DFT results

We ran HSE06 + SOC on positive charge carriers (holes) in CaZnOSe (space group P63mc, #186) and found that its absolute Seebeck coefficient S(T = 600 K) at doping level N = 1e+18 cm⁻³ is 557 μV K⁻¹, its absolute Seebeck coefficient S(T = 600 K) at doping level N = 1e+19 cm⁻³ is 362 μV K⁻¹, its absolute Seebeck coefficient S(T = 600 K) at doping level N = 1e+20 cm⁻³ is 186 μV K⁻¹ and its absolute Seebeck coefficient S(T = 600 K) at doping level N = 1e+21 cm⁻³ is 82 μV K⁻¹.

We ran r2SCAN + SOC on Ni2PtZn (space group P4/mmm, #123) and found that its magnetic polarization J (spin only) is 0.32 T.

We ran DFT (r2SCAN) on Y6Pd2Ag (space group Immm) and found that its L* (CIELAB colour) is 80, its color coordinate a* is -2, its CIELAB yellow-blue coordinate b* is 3 and its chroma C* is 3.

When a neutral Al interstitial in Sc2AgAl2 (space group P4/mbm) (30-atom cell, from the pure elements) is calculated with DFT (LDA) (remark: doubtful: it includes the strain energy of another functional's geometry), the defect formation enthalpy ΔH_f is -0.76 eV.

When RbSmSe2 (space group R-3m) is calculated with r2SCAN+rVV10 (remark: 4f levels left out), the ΔE_hull is 0.0 meV per atom and the theoretical density is 5.22 g/cm³.

When Bi2S2Te (space group C2/m, #12) (+1.5% [100] uniaxial strain, lateral dimensions fixed) is calculated with rVV10 (remark: doubtful: it relaxed to a cell whose proportions differ from the given one's by over 8%; without LO-TO splitting), the highest optical phonon frequency at Γ is 221 cm^-1.

We ran r2SCAN, with faces that a learned potential relaxed and DFT didn't on perovskite CaNbO3 and found that its 5 nm particle formation energy from slabs optimized with a machine learning potential rather than DFT is -2.913 eV per atom.

We ran PET-MAD-S 1.6 (machine-learned potential) on RhCu7 (space group Fm-3m, #225) and found that its bulk elastic modulus is 151 GPa.

When Li on the Mg site in wurtzite MgTe (space group P63mc, #186) (x_Li = 25%) is calculated with HSEsol (remark: doubtful: the moment doesn't fit the electron count, so bands are partly filled on this k-mesh), the calculated max. energy gap near E_F is 2.257 eV, the calculated energy separation between the highest filled and lowest empty states is 0.000 eV, the total magnetic moment per cell is 0.622 μ_B and the highest spin moment of any atom is 0.338 μ_B. When undoped MgTe (β, wurtzite, P63mc) is measured, the band gap is 3.49 eV (direct).

When the (010) facet of Cs2TlAs (space group P21/m, #11) (7.5-Å-thick slab) is calculated with TASK, the E_vac − E_CBM is 0.44 eV.

We ran DFT (r2SCAN) on HgBeSe2 (space group Pna21) and found that its elastic stiffness C44 is 25.3 GPa, its elastic stiffness C55 is 23.6 GPa and its elastic stiffness C66 is 28.7 GPa.

When Mg on the Hf site adjacent to Sc on the Hf site in HfO2 (space group Pca21, #29) is calculated with hybrid DFT (HSE06) (remark: the host may rearrange around Mg_Hf–Sc_Hf(+1)), the μ_spin(q = +1) is 2 μ_B.

We ran DFT (r2SCAN) on Ag2In2GeO6 (space group C2/m) (at 300 K) and found that its 100 × F_cubic/F_harmonic at classical thermal displacements is 16, its percentage share of four-phonon interactions in the scattering of heat-conducting phonons is 16 and its off-diagonal contribution to lattice thermal conductivity in percent is 3.

When TaMnAu6 (space group C2/m) is calculated with DFT (LDA) (remark: doubtful: it includes the strain energy of another functional's geometry), the E_f is 0.05 eV per atom.

When a film of cubic InAs(110) on tetragonal InGaAs2(100) [zincblende (110)] is calculated with r2SCAN+rVV10 (remark: not checked against measurements), the E_v(InAs) - E_v(InGaAs2) is -0.07 eV and the E_c(InAs) - E_c(InGaAs2) is -0.28 eV.

When Y2Pd3GaSi4 (space group P-4m2, #115) is calculated with DFT (r2SCAN), the maximum ρλ over the transport axes is 26.0 ×10⁻¹⁶ Ω m².

We ran vdW-DF-cx on Zr3Cu2AuAl3 (space group P-62m, #189) and found that its E_f is -0.50 eV per atom.

When ErZnGa (space group P63mc) is calculated with DFT (r2SCAN), the D(E_F) is 0.12 per eV per atom.

We ran DFT (r2SCAN) on CdTe2 (space group Pa-3, #205) (temperature: 600, carriers: holes, doping: 19) and found that its second-best-axis μ_p at 600 K computed with AMSET is 33 cm²/(V s), its fraction of hole scattering due to polar phonons in the pure crystal at 600 K is 95 %, its Fröhlich scattering rate for holes in the pristine material at 600 K is 118.0 per ps, its hole drift mobility μ computed using AMSET at a carrier density of 10¹⁹ cm⁻³ and 600 K is 31 cm²/(V s), its hole conductivity σ_p from AMSET (10¹⁹ holes/cm³, 600 K) is 49 S/cm and its maximum p-type power factor along the best axis at 600 K from AMSET is 25.2 μW/(cm K²).

When Rb2NiF6 (space group Fm-3m) is calculated with hybrid DFT (HSE06), the optical dielectric constant is 2.21, the index of refraction (n) is 1.49, the birefringence is 0.000, the optical reflectivity at photon energies below E_g is 0.038 and the electronic part of the polarisability (α_el) is 10.2 Å³ per formula unit.

When SrSiTeO6 (space group P312, #149) is calculated with DFT (r2SCAN), the number of electrons in occupied 3p states per Si atom is 0.8, the Si 3p-band center vs. VBM (occupied states) is -4.22 eV, the number of electrons in occupied 5s states per Te atom is 0.7, the Te 5s-band center vs. VBM (occupied states) is -9.09 eV, the number of electrons in occupied 5p states per Te atom is 1.3 and the Te 5p-band center vs. VBM (occupied states) is -4.87 eV.

When PdSe2 on HfNBr is calculated with HSE06 with r2SCAN's spin-orbit shift, the calculated energy gap of HfNBr is 2.97 eV and the calculated energy gap of PdSe2 is 2.25 eV.

We ran r2SCAN+rVV10 on Li2AgNpCl8 (space group P-1) and found that its density of states effective mass for electrons is 2.6 m₀, its CB effective density of states at 300 K is 1.1e+20 cm^-3, its spacing of the two lowest conduction bands in the spin channel of the CBM is 1.18 eV, its energy offset to the CBM of the other spin channel is 1.73 eV, its valence-band hole effective mass is 8.6 m₀ and its density of states effective mass of holes is 5.2 m₀.

We ran DFT (r2SCAN) on Sc4GaS2 (space group Cmcm, #63) and found that its mean atomic volume is 19.6 Å³/atom.

When CsMnAs (space group P4/nmm) is calculated with r2SCAN+rVV10, the bulk-to-shear modulus ratio is 1.28, the longitudinal elastic wave velocity (v_l) is 3.13 km/s, the shear-wave speed c_s is 1.94 km/s, the Debye-averaged speed of sound is 2.14 km/s, the Debye temperature T_D is 209 K and the κ_ph,min is 0.42 W/m-K.

When a H interstitial in hexagonal ZnTe (space group P63mc, #186) is calculated with r2SCAN+rVV10 with HSE06 band edges, the transition level ε(+/-) measured from the VBM is 0.88 eV and the transition level ε(+/-) measured down from the CBM is 1.46 eV.

When CaMn2O8 (space group P-3m1) is calculated with LAK (remark: doubtful: it includes the strain energy of another functional's geometry), the E_f is -1.56 eV per atom.

When Cr on the Te site in YAlTeO6 (space group P-31c, #163) (growth conditions giving the lowest defect formation energy) is calculated with r2SCAN with HSE06 band edges (remark: further charges may be stable), the defect formation energy ΔH_D,q (q = 0, E_F = E_V) is 2.34 eV, the defect formation energy ΔH_D,q (q = -1, E_F = E_V) is 4.77 eV, the defect formation energy ΔH_D,q (q = -2, E_F = E_V) is 7.98 eV, the defect formation energy ΔH_D,q (q = -3, E_F = E_V) is 12.24 eV and the defect formation energy ΔH_D,q (q = -4, E_F = E_V) is 17.66 eV.

When MgRhZn4 (space group Pmma, #51) is calculated with DFT (r2SCAN), the N_4d(E_F) of Rh in states/(eV·Rh atom) is 0.39 and the N_3d(E_F) of Zn in states/(eV·Zn atom) is 0.007.

When SrAg2SiSe2S2 (space group C2, #5) is calculated with DFT (r2SCAN), the ΔE_hull is 22 meV per atom, the cohesive energy (E_coh) is 3.84 eV per atom and the theoretical density is 4.87 g/cm³.

We ran DFT (r2SCAN) on Ag4GeP10 (space group R3m, #160) and found that its mean atomic volume is 19.7 Å³/atom.

We ran r2SCAN+rVV10 on (SOF3)(AsF6) (space group Pnma, #62) and found that its electron effective mass along [100] is 0.96 m₀, its m_e* along b is 1.0 m₀ and its c-axis electron effective mass is 1.1 m₀.